Simulation summary

We ran r²SCAN on trigonal ordered Mg0.2Zn0.8O (P3m1, no. 156) and found that its average atomic basin volume of magnesium from Bader analysis is 5.0 Å^3, its average atomic basin volume of zinc from Bader analysis is 10.5 Å^3 and its average atomic basin volume of oxygen from Bader analysis is 14.2 Å^3. When SmLuS3 (Cmcm) is calculated with r²SCAN, the average atomic basin volume of samarium from Bader analysis is 17.6 Å^3, the average atomic basin volume of lutetium from Bader analysis is 13.5 Å^3 and the average atomic basin volume of sulfur from Bader analysis is 27.2 Å^3. We ran r²SCAN+rVV10 on triclinic AgMn(IO3)4 (P-1, no. 2) and found that its average atomic basin volume of silver from Bader analysis is 18.5 Å^3, its average atomic basin volume of manganese from Bader analysis is 7.8 Å^3, its average atomic basin volume of iodine from Bader analysis is 16.0 Å^3 and its average atomic basin volume of oxygen from Bader analysis is 14.0 Å^3. We ran r²SCAN on cubic Co3Ge7 (Im-3m, no. 229) and found that its average atomic basin volume of cobalt from Bader analysis is 12.0 Å^3 and its average atomic basin volume of germanium from Bader analysis is 15.4 Å^3. When orthorhombic BaAl4O7 (Pmn2_1, no. 31) is calculated with r²SCAN, the average atomic basin volume of barium from Bader analysis is 26.6 Å^3, the average atomic basin volume of aluminum from Bader analysis is 3.5 Å^3 and the average atomic basin volume of oxygen from Bader analysis is 17.3 Å^3. We ran r²SCAN on tetragonal BaLa2Mg3 (P4/mmm, no. 123) and found that its average atomic basin volume of barium from Bader analysis is 35.3 Å^3, its average atomic basin volume of lanthanum from Bader analysis is 33.7 Å^3 and its average atomic basin volume of magnesium from Bader analysis is 35.0 Å^3. We ran r²SCAN on orthorhombic K2ZnSi2O6 (C222_1, no. 20) and found that its average atomic basin volume of potassium from Bader analysis is 19.7 Å^3, its average atomic basin volume of zinc from Bader analysis is 10.9 Å^3, its average atomic basin volume of silicon from Bader analysis is 2.8 Å^3 and its average atomic basin volume of oxygen from Bader analysis is 16.8 Å^3. When Ba3CuIn2 (C2/c) is calculated with r²SCAN, the average atomic basin volume of barium from Bader analysis is 35.3 Å^3, the average atomic basin volume of copper from Bader analysis is 33.2 Å^3 and the average atomic basin volume of indium from Bader analysis is 45.5 Å^3. When CuGa2Cl8 (P21/c) is calculated with r²SCAN+U+rVV10, the average atomic basin volume of copper from Bader analysis is 10.9 Å^3, the average atomic basin volume of gallium from Bader analysis is 11.1 Å^3 and the average atomic basin volume of chlorine from Bader analysis is 30.7 Å^3. When orthorhombic YHfFe10 (Pmmm, no. 47) is calculated with r²SCAN, the average atomic basin volume of yttrium from Bader analysis is 14.8 Å^3, the average atomic basin volume of hafnium from Bader analysis is 14.9 Å^3 and the average atomic basin volume of iron from Bader analysis is 14.2 Å^3. When tetragonal Y2CuGa12 (P4/nbm, no. 125) is calculated with r²SCAN, the average atomic basin volume of yttrium from Bader analysis is 17.0 Å^3, the average atomic basin volume of copper from Bader analysis is 14.2 Å^3 and the average atomic basin volume of gallium from Bader analysis is 18.9 Å^3. We ran r²SCAN on trigonal Li3SmBi2 (P-3m1, no. 164) and found that its average atomic basin volume of lithium from Bader analysis is 4.0 Å^3, its average atomic basin volume of samarium from Bader analysis is 21.9 Å^3 and its average atomic basin volume of bismuth from Bader analysis is 52.9 Å^3. When hexagonal Ta2Fe3Al (P6_3/mmc, no. 194) is calculated with r²SCAN, the average atomic basin volume of tantalum from Bader analysis is 15.7 Å^3, the average atomic basin volume of iron from Bader analysis is 14.5 Å^3 and the average atomic basin volume of aluminum from Bader analysis is 7.1 Å^3. We ran r²SCAN+rVV10 on monoclinic As5Te7At (Cm, no. 8) and found that its average atomic basin volume of arsenic from Bader analysis is 21.9 Å^3, its average atomic basin volume of tellurium from Bader analysis is 35.0 Å^3 and its average atomic basin volume of astatine from Bader analysis is 39.8 Å^3. We ran r²SCAN on Sc5Se7 (C2/m) and found that its average atomic basin volume of scandium from Bader analysis is 11.1 Å^3 and its average atomic basin volume of selenium from Bader analysis is 30.2 Å^3. We ran r²SCAN on trigonal CaAgAu2Zn2 (P-3m1, no. 164) and found that its average atomic basin volume of calcium from Bader analysis is 13.8 Å^3, its average atomic basin volume of silver from Bader analysis is 17.9 Å^3, its average atomic basin volume of gold from Bader analysis is 26.7 Å^3 and its average atomic basin volume of zinc from Bader analysis is 14.8 Å^3.